DFT results

intermetallic Zr₂AgGa₂ [C2/m, no. 12] | r2SCAN | absorption cross section per unit volume of a small sphere in water from 400 to 700 nm: 17 μm²/μm³ | absorption cross section per unit volume of a small sphere in water from 700 to 1350 nm: 5.6 μm²/μm³
Y5Pd2Sb [I4/mcm] | r2SCAN | absorption cross section per unit volume of a small sphere in water from 400 to 700 nm: 23 μm²/μm³ | absorption cross section per unit volume of a small sphere in water from 700 to 1350 nm: 6.2 μm²/μm³
intermetallic CaYPd₄In₂ [P-6m2, no. 187] | r2SCAN | absorption cross section per unit volume of a small sphere in water from 400 to 700 nm: 30 μm²/μm³ | absorption cross section per unit volume of a small sphere in water from 700 to 1350 nm: 5.0 μm²/μm³
Pd₅B₂ (palladium boride) [C2/c, no. 15] | r2SCAN | absorption cross section per unit volume of a small sphere in water from 400 to 700 nm: 19 μm²/μm³ | absorption cross section per unit volume of a small sphere in water from 700 to 1350 nm: 4.8 μm²/μm³
intermetallic Y₂Ga₂Al [P4/mbm, no. 127] | r2SCAN | absorption cross section per unit volume of a small sphere in water from 400 to 700 nm: 14 μm²/μm³ | absorption cross section per unit volume of a small sphere in water from 700 to 1350 nm: 5.7 μm²/μm³
intermetallic Ca₂NiIr₂ [Immm, no. 71] | r2SCAN | absorption cross section per unit volume of a small sphere in water from 400 to 700 nm: 14 μm²/μm³ | absorption cross section per unit volume of a small sphere in water from 700 to 1350 nm: 5.4 μm²/μm³
intermetallic La₂RhGa [P2₁/m, no. 11] | r2SCAN | absorption cross section per unit volume of a small sphere in water from 400 to 700 nm: 17 μm²/μm³ | absorption cross section per unit volume of a small sphere in water from 700 to 1350 nm: 5.6 μm²/μm³
intermetallic CaYGa₄ [P6/mmm, no. 191] | r2SCAN | absorption cross section per unit volume of a small sphere in water from 400 to 700 nm: 15 μm²/μm³ | absorption cross section per unit volume of a small sphere in water from 700 to 1350 nm: 6.1 μm²/μm³
intermetallic SrY₃Pt₈ [P3m1, no. 156] | r2SCAN | absorption cross section per unit volume of a small sphere in water from 400 to 700 nm: 14 μm²/μm³ | absorption cross section per unit volume of a small sphere in water from 700 to 1350 nm: 4.7 μm²/μm³
SrAg4Ga [Cmmm] | r2SCAN | absorption cross section per unit volume of a small sphere in water from 400 to 700 nm: 35 μm²/μm³ | absorption cross section per unit volume of a small sphere in water from 700 to 1350 nm: 3.5 μm²/μm³
intermetallic MgRhZn₂ [P4/mmm, no. 123] | r2SCAN | absorption cross section per unit volume of a small sphere in water from 400 to 700 nm: 23 μm²/μm³ | absorption cross section per unit volume of a small sphere in water from 700 to 1350 nm: 4.7 μm²/μm³
intermetallic SrIrGa [P4/nmm, no. 129] | r2SCAN | absorption cross section per unit volume of a small sphere in water from 400 to 700 nm: 21 μm²/μm³ | absorption cross section per unit volume of a small sphere in water from 700 to 1350 nm: 4.5 μm²/μm³
intermetallic ScPtZn [Cmcm, no. 63] | r2SCAN | absorption cross section per unit volume of a small sphere in water from 400 to 700 nm: 21 μm²/μm³ | absorption cross section per unit volume of a small sphere in water from 700 to 1350 nm: 6.1 μm²/μm³
intermetallic SrRhAuGa₂ [P4/nmm, no. 129] | r2SCAN | absorption cross section per unit volume of a small sphere in water from 400 to 700 nm: 21 μm²/μm³ | absorption cross section per unit volume of a small sphere in water from 700 to 1350 nm: 5.3 μm²/μm³
intermetallic LaRhAl₆ [P4/mmm, no. 123] | r2SCAN | absorption cross section per unit volume of a small sphere in water from 400 to 700 nm: 14 μm²/μm³ | absorption cross section per unit volume of a small sphere in water from 700 to 1350 nm: 5.2 μm²/μm³
Zr2RhAu [P4/mmm] | r2SCAN | absorption cross section per unit volume of a small sphere in water from 400 to 700 nm: 23 μm²/μm³ | absorption cross section per unit volume of a small sphere in water from 700 to 1350 nm: 3.6 μm²/μm³
intermetallic Hf₃NiPt₂Zn₃ [P-62m, no. 189] | r2SCAN | absorption cross section per unit volume of a small sphere in water from 400 to 700 nm: 14 μm²/μm³ | absorption cross section per unit volume of a small sphere in water from 700 to 1350 nm: 5.8 μm²/μm³
intermetallic V₂W₂Cr [C2/m, no. 12] | r2SCAN | absorption cross section per unit volume of a small sphere in water from 400 to 700 nm: 10 μm²/μm³ | absorption cross section per unit volume of a small sphere in water from 700 to 1350 nm: 4.1 μm²/μm³
HfZr₂N (hafnium zirconium nitride) [Immm, no. 71] | r2SCAN | absorption cross section per unit volume of a small sphere in water from 400 to 700 nm: 16 μm²/μm³ | absorption cross section per unit volume of a small sphere in water from 700 to 1350 nm: 5.2 μm²/μm³
intermetallic NiGa₃ [Cmcm, no. 63] | r2SCAN | absorption cross section per unit volume of a small sphere in water from 400 to 700 nm: 9.6 μm²/μm³ | absorption cross section per unit volume of a small sphere in water from 700 to 1350 nm: 3.2 μm²/μm³
Ni₂PdS₄ (nickel palladium sulfide) [Fd-3m, no. 227] | r2SCAN | absorption cross section per unit volume of a small sphere in water from 400 to 700 nm: 20 μm²/μm³ | absorption cross section per unit volume of a small sphere in water from 700 to 1350 nm: 5.0 μm²/μm³
Li5Pd6Ge [Cmmm] | r2SCAN | absorption cross section per unit volume of a small sphere in water from 400 to 700 nm: 22 μm²/μm³ | absorption cross section per unit volume of a small sphere in water from 700 to 1350 nm: 4.3 μm²/μm³
intermetallic YAuSn [P6₃mc, no. 186] | r2SCAN | absorption cross section per unit volume of a small sphere in water from 400 to 700 nm: 11 μm²/μm³ | absorption cross section per unit volume of a small sphere in water from 700 to 1350 nm: 2.5 μm²/μm³
La2Rh3 [Fdd2] | r2SCAN | absorption cross section per unit volume of a small sphere in water from 400 to 700 nm: 12 μm²/μm³ | absorption cross section per unit volume of a small sphere in water from 700 to 1350 nm: 3.6 μm²/μm³
Ba2Pd6SiAs [R-3m] | r2SCAN | absorption cross section per unit volume of a small sphere in water from 400 to 700 nm: 19 μm²/μm³ | absorption cross section per unit volume of a small sphere in water from 700 to 1350 nm: 7.3 μm²/μm³
La5Ge2C2 [Pbam] | r2SCAN | absorption cross section per unit volume of a small sphere in water from 400 to 700 nm: 16 μm²/μm³ | absorption cross section per unit volume of a small sphere in water from 700 to 1350 nm: 4.9 μm²/μm³
intermetallic Pd₃In [Pm-3m, no. 221] | r2SCAN | absorption cross section per unit volume of a small sphere in water from 400 to 700 nm: 17 μm²/μm³ | absorption cross section per unit volume of a small sphere in water from 700 to 1350 nm: 4.5 μm²/μm³
La5MgCo2 [Immm] | r2SCAN | absorption cross section per unit volume of a small sphere in water from 400 to 700 nm: 17 μm²/μm³ | absorption cross section per unit volume of a small sphere in water from 700 to 1350 nm: 5.1 μm²/μm³
Y3MgRh4 [R-3m] | r2SCAN | absorption cross section per unit volume of a small sphere in water from 400 to 700 nm: 24 μm²/μm³ | absorption cross section per unit volume of a small sphere in water from 700 to 1350 nm: 5.7 μm²/μm³
Rh4Zn3Ga [I4/mmm] | r2SCAN | absorption cross section per unit volume of a small sphere in water from 400 to 700 nm: 18 μm²/μm³ | absorption cross section per unit volume of a small sphere in water from 700 to 1350 nm: 8.3 μm²/μm³
intermetallic Y₂CoRu₃ [R-3m, no. 166] | r2SCAN | absorption cross section per unit volume of a small sphere in water from 400 to 700 nm: 12 μm²/μm³ | absorption cross section per unit volume of a small sphere in water from 700 to 1350 nm: 2.6 μm²/μm³
intermetallic Y₃Ni₂Sn₄ [C2/m, no. 12] | r2SCAN | absorption cross section per unit volume of a small sphere in water from 400 to 700 nm: 16 μm²/μm³ | absorption cross section per unit volume of a small sphere in water from 700 to 1350 nm: 6.8 μm²/μm³